formula & functional & remark & phonon entropy S$_{ph}$ (T = 300 K) [k_B per atom] & vibrational zero-point energy [meV atom⁻¹] \\
\hline
Si$_{20.4}$B$_{16.7}$O$_{56.5}$N$_{6.3}$ glass & r2SCAN+rVV10 & a learned potential made the glass & 1.61 & 116 \\
SiC$_{0.695}$ glass (2.474 g/cc) & r2SCAN+rVV10 & a learned potential made the glass & 1.55 & 89.2 \\
amorphous Ge25As17Se44Te14 & r2SCAN+rVV10 & a learned potential made the glass & 4.94 & 26.7 \\
Zr-doped La$_{2}$O$_{3}$ glass (17 cation % Zr) & r2SCAN+rVV10 & a learned potential made the glass & 3.09 & 50.6 \\